Computed values

[r²SCAN+rVV10] NbSe2Cl2 (P-1): averaged Nb self-IFC = 310 N/m, averaged Se self-IFC = 175 N/m, averaged Cl self-IFC = 89 N/m
[r2SCAN meta-GGA] fluorite-type purple gold: averaged Au self-IFC = 155 N/m, averaged Al self-IFC = 106 N/m
[r²SCAN+rVV10] Pb2Cu3O2(NO3)2(SeO3)2 (Cmc21): averaged Pb self-IFC = 102 N/m, averaged Cu self-IFC = 232 N/m, averaged N self-IFC = 900 N/m, averaged Se self-IFC = 541 N/m, averaged O self-IFC = 287 N/m
[r2SCAN meta-GGA] InAlRuO6 (P-31c): averaged In self-IFC = 188 N/m, averaged Al self-IFC = 275 N/m, averaged Ru self-IFC = 605 N/m, averaged O self-IFC = 225 N/m
[r2SCAN meta-GGA] LaV2Al20 (Fd-3m): averaged La self-IFC = 135 N/m, averaged V self-IFC = 227 N/m, averaged Al self-IFC = 105 N/m
[r²SCAN+rVV10] silver trifluoromethanesulfonate (R-3): averaged Ag self-IFC = 57 N/m, averaged C self-IFC = 762 N/m, averaged S self-IFC = 1179 N/m, averaged O self-IFC = 357 N/m, averaged F self-IFC = 281 N/m
[r2SCAN meta-GGA] TiCu2 (Cmcm): averaged Ti self-IFC = 149 N/m, averaged Cu self-IFC = 109 N/m
[r2SCAN meta-GGA] Sr2AgPtO6 (P21/c): averaged Ag self-IFC = 161 N/m, averaged Sr self-IFC = 108 N/m, averaged Pt self-IFC = 574 N/m, averaged O self-IFC = 138 N/m
[r2SCAN meta-GGA] orthorhombic iron(II) disulfide: averaged Fe self-IFC = 296 N/m, averaged S self-IFC = 232 N/m
[r²SCAN+rVV10] C18H14CuN8 (P-1): averaged Cu self-IFC = 181 N/m, averaged C self-IFC = 835 N/m, averaged N self-IFC = 630 N/m, averaged H self-IFC = 229 N/m
[r2SCAN meta-GGA] CaMgAg (Pnma): averaged Ca self-IFC = 50 N/m, averaged Mg self-IFC = 52 N/m, averaged Ag self-IFC = 46 N/m
[r2SCAN meta-GGA] SrLaAl3O7 (Cmm2): averaged Sr self-IFC = 115 N/m, averaged La self-IFC = 187 N/m, averaged Al self-IFC = 470 N/m, averaged O self-IFC = 251 N/m
[r2SCAN meta-GGA] BaSi6N8 (Imm2): averaged Ba self-IFC = 76 N/m, averaged Si self-IFC = 549 N/m, averaged N self-IFC = 417 N/m
[r2SCAN meta-GGA] TiRhSi (Pnma): averaged Ti self-IFC = 124 N/m, averaged Rh self-IFC = 208 N/m, averaged Si self-IFC = 204 N/m
[r²SCAN+rVV10] ZnIn2SeS3 (P1): averaged Zn self-IFC = 104 N/m, averaged In self-IFC = 161 N/m, averaged Se self-IFC = 130 N/m, averaged S self-IFC = 135 N/m
[r2SCAN meta-GGA] Heusler Co2NbSn: averaged Co self-IFC = 121 N/m, averaged Nb self-IFC = 173 N/m, averaged Sn self-IFC = 187 N/m